* SiB2CP2 (space group Cmc21), interstitial H: r²SCAN, against HSE06's band edges defect's donor level, below the conduction-band bottom 0.65 eV, defect's acceptor level, above the valence-band top 1.31 eV, defect's deepest level, from the nearer band edge 0.65 eV, formation energy of interstitial H⁺ at the valence-band top 1.58 eV
* B1 indium mononitride, uniaxially strained by -1% along [111]: DFT (LDA) energy relative to the unstrained cell 1.147 meV/atom, uniaxial stress, positive in tension -3.091 GPa
* Na2Y2O(BO3)2 (space group P21/c): DFT (r2SCAN) (remark: without LO-TO splitting) top optical phonon 1400 cm-1
* tetragonal InGa₅Sn₄ (space group P4/mmm): DFT (r2SCAN) volume 22.7 Å³/atom